Computed values

With DFT-LDA, we obtain for substitutional Ce on the vanadium site in VPd₃ (space group Pm-3m) (1/8 substitution) a total magnetic moment per cell of 8.146 μB and a largest local spin magnetic moment μ_spin of 1.318 μB.

Calculations on chalcopyrite zinc tin diphosphide with r2SCAN+rVV10 yield a modulus of rigidity (G) of 44 GPa and a Young's modulus E of 110 GPa.

With r2SCAN+rVV10, we obtain for a neutral S vacancy in C2H5KN3O4PS (space group P-1) (S-rich) a formation energy E_f of 1.57 eV.

With r2SCAN+U, we obtain for Ca₂CrTaO₆ (space group C2/m) a first-neighbor distance r(Cr–O) of 1.97 Å, a first-neighbor distance r(Ta–O) of 1.98 Å and a first-neighbor distance r(Ca–O) of 2.32 Å.

With HSE06 hybrid DFT, we obtain for polonium(IV) oxide (space group Fm-3m) ((001)-plane biaxial strain: +3%, cell clamped out of plane) a softest optical mode frequency at q = 0 (negative if unstable) of -139.6 1/cm.

Calculations on ScInSn₂ (space group P4/mmm) with r2SCAN meta-GGA yield a calculated E_g of 0.00 eV.

With r2SCAN with HSE06 band edges, we obtain for substitutional Si on the O site in B4 zinc monoxide (remark: further charges may be stable) a photoluminescence linewidth at 300 K for recombination of a valence-band hole with the defect in charge state +2 of 0.52 eV.

Calculations on electrons in Ba2P7Cl (space group P21/m) with r2SCAN + SOC yield a Seebeck coefficient (1e+18 cm⁻³ doping, 600 K) of -598 μV/K, a Seebeck coefficient (1e+19 cm⁻³ doping, 600 K) of -401 μV/K, a Seebeck coefficient (1e+20 cm⁻³ doping, 600 K) of -214 μV/K and a Seebeck coefficient (1e+21 cm⁻³ doping, 600 K) of -80 μV/K.